{"formula": "zinc-blende AlAs", "sg": "F-43m", "xc": "MACE-MPA-0+D3(BJ) (machine-learned potential)", "volume of the unit cell [Å³]": 182.1, "number of formula units Z": 4}
{"formula": "Ca2La7Cu2Sb9", "sg": "P-3", "xc": "DFT (PBE)", "unit cell volume (20 atoms) [Å³]": 639.2}
{"formula": "Zr8Mo15O60(SeO4)", "sg": "Cm", "xc": "rev-vdW-DF2", "unit cell volume (176 atoms) [Å³]": 2795}
{"formula": "MnPtPdNi", "sg": "Pmmm", "xc": "DFT (PBE)", "volume of the conventional unit cell [Å³]": 55.61, "number of formula units Z": 1}
{"formula": "FePt", "sg": "Pm-3m", "xc": "PET-OMat-S (machine-learned potential)", "remark": "not the ground state", "cell volume V [Å³]": 28.39, "number of atoms in the cell": 2}
{"formula": "CaYLi2In2", "sg": "P-3m1", "xc": "HSE06 hybrid DFT", "volume of the unit cell [Å³]": 153.1, "number of atoms in the cell": 6}
{"formula": "bcc W", "xc": "DFT (PBEsol)", "unit-cell volume (2 atoms) [Å³]": 31.38, "volume per atom [Å³]": 15.69}
{"formula": "Pr2Ti2O3Se2", "sg": "I4/mmm", "xc": "r2SCAN meta-GGA", "cell volume [Å³]": 313.2, "number of atoms in the cell": 18}
{"formula": "AlHfBi", "sg": "P4/nmm", "xc": "r2SCAN meta-GGA", "unit cell volume (6 atoms) [Å³]": 138.4, "volume per atom [Å³]": 23.06}
{"formula": "CsCdI2Br", "sg": "Pmmm", "xc": "DFT-LDA", "volume of the conventional unit cell [Å³]": 178.8, "number of atoms in the cell": 5}
{"formula": "Pd5Au", "sg": "P4/mmm", "xc": "DFT (PBEsol)", "unit cell volume (Z = 1) [Å³]": 89.62, "volume per atom [Å³]": 14.94}
{"formula": "Y3LuB4", "sg": "Cm", "xc": "DFT (PBEsol)", "conventional cell volume (Z = 2) [Å³]": 277.5, "volume per atom [Å³]": 17.34}